First-principles data

| formula | symmetry | method | result |
|---|---|---|---|
| CaSc$_{3}$Pt$_{4}$ | P4/mmm | r2SCAN | E$_{form}$ -1.24 eV/atom |
| KV$_{5}$S$_{8}$ | Cm | r2SCAN | stiffness coefficient c$_{11}$ 114 GPa; stiffness coefficient c$_{12}$ 33.1 GPa; stiffness coefficient c$_{13}$ 38.1 GPa; stiffness coefficient c$_{22}$ 144 GPa; stiffness coefficient c$_{23}$ 38.0 GPa; stiffness coefficient c$_{33}$ 113 GPa |